Calculated properties

DFT (PBEsol) run on ZrSn3S6Se2 in Cm finished: unit-cell volume = 573.3 Å³, number of atoms in the cell = 24
r2SCAN meta-GGA run on X2-Sc2SiO5 in C2/c finished: unit-cell volume = 750.1 Å³, number of atoms in the cell = 64
DFT (PBEsol) run on Al3AsSb2 in P3m1 finished: unit-cell volume (Z = 1) = 162.9 Å³, volume per atom = 27.14 Å³
r2SCAN meta-GGA run on Na2S2O6 in P321 finished: unit-cell volume (30 atoms) = 416.4 Å³